Computed values

## Li2ZnSiS4 (space group I-4)
HSE results
unit-cell volume (16 atoms): 311.4 Å³
volume per atom: 19.46 Å³

## B8N7As (space group Fmm2)
rev-vdW-DF2 results
volume of the unit cell: 639.2 Å³
number of formula units Z: 4
volume per atom: 9.988 Å³